Simulation summary

a PdCu3 (111)/CaMg2N2 (0001) stack was studied in r2SCAN+rVV10, where its shortest interatomic distance across the interface equals 2.10 angstrom and its interface dipole (ID) equals 1.87 eV. Sc2Ag3Ga2 [Cmmm, orthorhombic] was studied in r2SCAN, where its imaginary dielectric function ε_2 (interband only) at 3 eV equals 13 and its imaginary dielectric function ε_2 (interband only) at 5 eV equals 8.8. Within r2SCAN, MnNiAl12 [Amm2, orthorhombic] is found to have an average partial charge on nickel by Bader partitioning of -3.73 e and an average partial charge on aluminum by Bader partitioning of 0.62 e. Nb11W [Immm, orthorhombic] was studied in r2SCAN, where its bulk modulus B_0 equals 183 GPa. Within DD-RSH-CAM, Al2GeSe [I-42d] (at 4 GPa) is found to have a calculated band gap E_g of 1.67 eV. C16H14BrNO2S2 [P-1, triclinic] was studied in r2SCAN+rVV10 shifted to the HSE06 gap, where its n(0) equals 1.85, its ε_inf equals 3.41, its index of refraction at 589 nm equals 1.93, its zero-frequency electronic birefringence Δn(0) equals 0.217, its birefringence value (Δn) at λ = 589 nm equals 0.290 and its reciprocal dispersive power equals 10. Within r2SCAN, Ta3Zn3C [Fd-3m, cubic] is found to have an imaginary dielectric function ε_2 (interband only) at 0.5 eV of 70, an imaginary dielectric function ε_2 (interband only) at 0.75 eV of 42, an imaginary dielectric function ε_2 (interband only) at 1 eV of 43, an imaginary dielectric function ε_2 (interband only) at 1.25 eV of 30, an imaginary dielectric function ε_2 (interband only) at 1.5 eV of 23 and an imaginary dielectric function ε_2 (interband only) at 2 eV of 20. MnNi2 (001) [I4_1/amd, tetragonal] (16.2-Å-thick slab) was studied in HSEsol (remark: doubtful: it includes the strain energy of another functional's geometry), where its γ_surf equals 1.63 J/m2. Within PET-OMat-S (machine-learned potential), Hg3Zn4Se7 [R3] (remark: without LO-TO splitting) is found to have a highest phonon wavenumber at q = 0 (without LO–TO splitting) of 198 1/cm. Within r2SCAN, Ti2NiN [Cmcm, orthorhombic] is found to have an imaginary dielectric function ε_2 (interband only) at 3 eV of 16 and an imaginary dielectric function ε_2 (interband only) at 5 eV of 7.3. AgCu3In4Te8 [P1] was studied in HSE06, where its calculated band-gap energy (incl. SOC) equals 0.75 eV. CaTc2Ge2 [C2/m] was studied in PBEsol, where its mass per unit volume equals 7.07 g/cm³, its E_hull (compound itself excluded from the hull) equals 78 meV atom⁻¹ and its DOS at the Fermi level equals 0.67 per eV per atom. La12MgCo6 [Im-3, cubic] was studied in r2SCAN, where its Fermi-level DOS projected onto La 5d orbitals (per eV per La atom) equals 0.74, its Fermi-level DOS projected onto La 4f orbitals (per eV per La atom) equals 0.076 and its Fermi-level DOS projected onto Co 3d orbitals (per eV per Co atom) equals 0.65. Cs3Pb2P7O21 [P-1, triclinic] was studied in r2SCAN, where its ΔH_f equals -2.31 eV per atom. Sr2Pd3Al9 [C2/c, monoclinic] was studied in r2SCAN, where its shortest Pd–Al distance equals 2.63 angstrom and its shortest Sr–Al distance equals 3.12 angstrom. Within r2SCAN+rVV10, F-43m CdSe(110) on Fm-3m Mg2Ge(110) is found to have a work of separation of 1.39 J/m2, a shortest interatomic distance across the interface of 2.63 angstrom and an interface dipole (ID) of 0.430 eV. CdGaAlTeS3 [P1, triclinic] was studied in HSE06, where its calculated band gap E_g equals 3.03 eV. SrMnGe [P4/nmm, tetragonal] was studied in LDA, where its magnetic moment per atom equals 0.66 μB per atom. Pnma LaAsTe(001) on F-43m ZnS(110) was studied in r2SCAN+rVV10, where its work of separation equals 0.62 J/m2, its shortest interatomic distance across the interface equals 2.60 angstrom and its interface dipole (ID) equals -0.51 eV. Within r2SCAN, LaGe3 [P6_3/mmc, hexagonal] is found to have an average partial charge on lanthanum by Bader partitioning of 1.49 e and an average partial charge on germanium by Bader partitioning of -0.50 e. Within r2SCAN+rVV10, ScTe4 [P4/mcc, tetragonal] is found to have a bulk modulus B_0 of 30 GPa. Within HSE06, interstitial Cu in rhombohedral BiI3 [R-3] (remark: further charges may be stable) is found to have a charge-state transition level (2+/+) referenced to the VBM of 0.61 eV, a charge-state transition level (2+/+) under the CBM of 2.48 eV, a charge-state transition level (+/−) referenced to the VBM of 2.33 eV and a charge-state transition level (+/−) under the CBM of 0.75 eV. Nb6Cu3Ag [Amm2] (-2.25% biaxial strain in the (010) plane, other dimensions held) was studied in r2SCAN, where its density of states N(E) averaged over approximately E_F ± 0.2 eV equals 0.552 states/eV per atom and its mean biaxial stress (tension positive) equals -9.853 GPa. Within r2SCAN+rVV10, Nb3SeBr6Cl [P3m1, trigonal] is found to have a ΔH_f of -1.21 eV per atom.